r²SCAN with HSE06 band edges gives Si(110) contacted by TaC (remark: this method failed its lab check) a φ<sub>Bn</sub> of 0.43 eV and a φ<sub>Bp</sub> of 0.69 eV.